Computed values

Au₂TiAl in P4/mmm | PBEsol | cell volume V 64.60 Å³ | number of atoms in the cell 4